crystal & symmetry & theory & result \\
\hline
Cu6LuSe8 & Fm-3m, cubic & r2SCAN & volume of the conventional unit cell 1566 Å³; number of formula units Z 4 \\
TiBi2ZnO6 & P4/mmm, tetragonal & SevenNet-0 (machine-learned potential) & volume of the conventional unit cell (Z = 1) 123.5 Å³ \\
GdOF & R-3m & r2SCAN & volume of the conventional unit cell (hexagonal axes) 248.8 Å³; number of formula units Z 6 \\
Ca2NaRbP2 & P4mm, tetragonal & PBEsol & volume of the conventional unit cell 179.8 Å³; number of atoms in the cell 6; volume per atom 29.97 Å³ \\
Rh5Sb3 & Cmmm, orthorhombic & PET-OMat-S (machine-learned potential) & volume of the conventional unit cell (16 atoms) 267.6 Å³ \\
Zr5Sb4 & P63/mcm, hexagonal & revTPSS & volume of the conventional unit cell (18 atoms) 395.1 Å³ \\
CaPbF4 & I41/amd, tetragonal & r2SCAN & volume of the conventional unit cell (24 atoms) 367.7 Å³; volume per atom 15.32 Å³ \\
Au2PtCa & P4/mmm, tetragonal & BLYP & volume of the conventional unit cell (Z = 1) 81.64 Å³; volume per atom 20.41 Å³ \\
Na2H2F3(HF2) & C2/m & HSE06 & volume of the conventional unit cell (20 atoms) 227.6 Å³ \\
Co2Ca & P63/mmc, hexagonal & PBE & volume of the conventional unit cell (12 atoms) 188.8 Å³ \\
ordered Ta0.5Nb0.5N & P3m1, trigonal & PET-OMAD-S (machine-learned potential) & volume of the conventional unit cell (4 atoms) 51.22 Å³ \\
PbSn3Cu2 & Pn-3m, cubic & PBEsol & volume of the conventional unit cell 269.3 Å³; number of formula units Z 2; volume per atom 22.44 Å³ \\
VOBr2 & Immm, orthorhombic & r2SCAN+D3(BJ) & volume of the conventional unit cell (Z = 2) 167.0 Å³ \\
ReMoNb2Te8 & P3m1, trigonal & rVV10 & volume of the conventional unit cell (Z = 1) 329.4 Å³ \\
CuSr2Ba2 & P4/mmm, tetragonal & r2SCAN & volume of the conventional unit cell (5 atoms) 252.0 Å³; volume per atom 50.40 Å³ \\
GeTe & P63/mmc, hexagonal & rVV10 & volume of the conventional unit cell (Z = 2) 115.4 Å³; volume per atom 28.86 Å³ \\